DFT results

Sn5GeSi3C in No. 8 / SOGGA / unit cell volume (20 atoms): 486.2 Å³
CoNi2Cu in No. 160 / PET-OMat-S (machine-learned potential) / unit cell volume (hexagonal axes, Z = 3): 132.2 Å³ / volume per atom: 11.02 Å³
Ba2CuNS in No. 107 / r²SCAN+rVV10 / unit cell volume (Z = 2): 259.1 Å³ / volume per atom: 25.91 Å³
B3 TiC / GFN1-xTB (tight binding) / unit cell volume (8 atoms): 95.76 Å³
Li2CrVO4 in No. 10 / r²SCAN+U / unit cell volume (8 atoms): 70.72 Å³
AgCrZrSe4 in P2/m / DFT-PBE / unit-cell volume (7 atoms): 164.7 Å³ / volume per atom: 23.53 Å³
Ti3W3C2N4 in No. 194 / DFT-r2SCAN / volume of the conventional unit cell: 236.9 Å³ / number of atoms in the cell: 24 / volume per atom: 9.870 Å³
CsScS2 in No. 166 / r²SCAN+rVV10 / unit-cell volume (hexagonal axes, 12 atoms): 306.0 Å³ / volume per atom: 25.50 Å³
VO2F in No. 19 / r²SCAN+rVV10 / unit-cell volume: 186.4 Å³ / number of atoms in the cell: 16 / volume per atom: 11.65 Å³
In2TeSe in P4/mmm / DFT-r2SCAN / cell volume: 111.3 Å³ / number of formula units Z: 1
ilmenite-type MgSnO3 / DFT (LDA) / unit cell volume (hexagonal axes): 331.5 Å³ / number of atoms in the cell: 30
Sn3SiS4Se4 in No. 164 / rev-vdW-DF2 / cell volume V: 280.1 Å³ / number of formula units Z: 1